1. Cu2HgGeSe3Te (space group No. 8), Si_Ge defect, sublattice concentration 1/4: LDA density of states within about 0.4 eV of the Fermi level 0.160 states/eV per atom
2. NbMn2P12 (space group C2/c), (10-1) surface, ending in P over 3 P: r2SCAN outer atoms move out from slab middle (P) 0.13 Å
3. CaPdAgIn (space group No. 216): r2SCAN colour CIELAB (L*) 90, colour CIELAB (a*) -1, colour CIELAB (b*) 25, colour CIELAB (C*) 25
4. ScNiRhAu (space group No. 47): r2SCAN states at the Fermi level 0.75 per eV per atom
5. Ni6ZnIn (space group P4/mmm): r2SCAN field gradient Vzz (Zn) -0.80 ×10²¹ V/m², field gradient's asymmetry (Zn) 0.00, quadrupole coupling size (Zn) 2.35 MHz, highest NQR line (Zn) 0.706 MHz, field gradient Vzz (In) 2.53 ×10²¹ V/m², field gradient's asymmetry (In) 0.00
6. α-quartz-type GaAsO4: Boltzmann equation in r2SCAN share of the lattice thermal conductivity that is tunnelling between modes at 300 K by the Boltzmann equation in r2SCAN 8.29 %, ratio of the best direction's lattice thermal conductivity to the worst's at 300 K by the Boltzmann equation in r2SCAN 1.75, lattice thermal conductivity in r2SCAN at 300 K in the worst direction 3.30 W/(m K), mean width of the phonons, as a share of their frequency, at 300 K by the Boltzmann equation in r2SCAN 2.18 %, mean lattice thermal conductivity at 300 K by the Boltzmann equation in r2SCAN 4.13 W/(m K)
7. BaLaGaO4 (space group No. 19): r2SCAN (remark: signs depend on the cell's orientation) Pockels coefficient (r52) 0.91 pm/V, Pockels coefficient (r63) 0.90 pm/V, Pockels coefficient (r41) 0.65 pm/V
8. Ca5Al2P6 (space group No. 55): r2SCAN shifted to the HSE06 gap theoretical onset above band gap 0.10 eV, onset of direct absorption at 10 per μm 2.69 eV, direct absorption at 589 nm 2.1 per μm, efficiency of an ideal solar cell 0.5 μm thick by direct absorption 25.8 %
9. Ni3Sn4 (space group C2/m), +3.6% shear strain between [010] and [100]: PBEsol density of states within about 0.2 eV of the Fermi level 0.411 states/eV per atom, energy relative to the unstrained cell 3.772 meV/atom, shear stress 1.908 GPa
10. MgPTe3 (space group No. 12): r2SCAN+rVV10 shifted to the HSE06 gap refractive index at 589 nm (perpendicular to the ab plane) 3.02, refractive index at 589 nm (along b) 3.80, refractive index at 589 nm (along a) 3.81
11. LaTaS4 (space group No. 141), electron transport: HSE06 + SOC Seebeck coefficient at 600 K (doping 1e+18 per cm³) -542 μV/K, Seebeck coefficient at 600 K (doping 1e+19 per cm³) -346 μV/K, Seebeck coefficient at 600 K (doping 1e+20 per cm³) -165 μV/K, Seebeck coefficient at 600 K (doping 1e+21 per cm³) -46 μV/K
12. Rb2ScNpTe4 (space group No. 10): r2SCAN+rVV10 nearest neighbours (Sc–Te) 2.99 Å, nearest neighbours (Np–Te) 3.14 Å, nearest neighbours (Rb–Te) 3.55 Å
13. YPt2Ge3 (space group No. 12): r2SCAN states at the Fermi level 0.26 per eV per atom
14. La3ZrSb5 (space group No. 193): r2SCAN+rVV10 mean Bader charge (La) 1.50 e, mean Bader charge (Zr) 1.35 e, mean Bader charge (Sb) -1.17 e
15. Eu(TeO3)Br (space group No. 62): r2SCAN other spins edge below the valence band top 0.20 eV, other spins edge above the conduction band bottom 3.76 eV
16. MgMn2 (space group No. 194): r2SCAN shear modulus 50 GPa, Young's modulus 114 GPa
17. Hf4CoRh3 (space group I4/mmm): r2SCAN theoretical band gap with spin-orbit coupling 0.00 eV
18. Sc3AlAs4S16 (space group No. 82): PBEsol theoretical band gap 1.15 eV
19. Mg2CuAl3 (space group No. 194): r2SCAN states at the Fermi level per eV per atom of its element (Cu 3d) 0.10, states at the Fermi level per eV per atom of its element (Al 3p) 0.29
20. BiNiIn2S6 (space group No. 11): r2SCAN+rVV10 elastic constant (C11) 54.2 GPa, elastic constant (C12) 17.7 GPa, elastic constant (C13) 26.3 GPa, elastic constant (C22) 103 GPa, elastic constant (C23) 27.7 GPa, elastic constant (C33) 72.3 GPa
21. MnSi(BO3)2 (space group No. 148): r2SCAN+U hole mass (in the ab plane) 4.3 m_e, hole mass (along c) 10 m_e
22. La2ScAlO6 (space group P21/c), Zr on La's site: r2SCAN with HSE06 band edges zero phonon line (hole capture at charge 0) 4.98 eV, relaxation energy (hole capture at charge 0) 1.03 eV, mean phonon energy (hole capture at charge 0) 59 meV, lower bound on the Huang Rhys factor (hole capture at charge 0) 17.4, classical barrier to nonradiative capture (hole capture at charge 0) 3.80 eV, emission peak if radiative (hole capture at charge 0) 3.95 eV
23. matlockite-type PrOCl, 300 K: r2SCAN median speed (heat carriers along the best direction) 2.1 km/s, median lifetime (heat carriers along the best direction) 4.9 ps
24. ordered In1.5Al0.5O3 (space group No. 148): G0W0@r2SCAN theoretical band gap by G0W0 3.88 eV
25. a-Co79B21: r2SCAN (remark: a learned potential made the glass) harmonic heat capacity (100 K) 0.224 J/(g K), harmonic heat capacity (150 K) 0.319 J/(g K), harmonic heat capacity (200 K) 0.378 J/(g K), harmonic heat capacity (250 K) 0.414 J/(g K), harmonic heat capacity (300 K) 0.438 J/(g K), harmonic heat capacity (400 K) 0.467 J/(g K)
26. TiNbMoAl5 (space group No. 123), neutral Vac_Al defect (next to 6 Al, 2 Mo, 2 Nb and 2 Ti), cell size N_atoms = 32: HISS density of states within about 0.4 eV of the Fermi level 0.346 states/eV per atom
27. LiCo(SO4)(OH) (space group No. 14): HSE06 sizes of the largest moments within atomic spheres (Co) 2.62 μB
28. UO2(SeO3) (space group P21/m), electrons: r2SCAN + SOC (remark: The electrons are so heavy that they may hop rather than move in bands, which the calculation assumes) highest power factor over relaxation time (300 K) 3.4 ×10¹⁰ W/(m K² s), highest power factor over relaxation time (600 K) 2.5 ×10¹⁰ W/(m K² s), highest power factor over relaxation time (900 K) 2.0 ×10¹⁰ W/(m K² s)
29. PdGaAl2 (space group No. 11): r2SCAN elastic constant (C46) -7.7 GPa
30. rock-salt NbC (space group Fm-3m), W substituting for Nb, 1 in 16: AM05 (remark: doubtful: it includes the strain energy of another functional's geometry) substitution energy 1.36 eV
31. Li2La3Al9 (space group Immm): r2SCAN density 3.75 g/cm³, energy above competing phases 22 meV/atom, cohesive energy 3.78 eV/atom, states at Fermi level 0.34 per eV per atom
32. SrCa2YPt (space group P4/mmm): r2SCAN states at the Fermi level 0.59 per eV per atom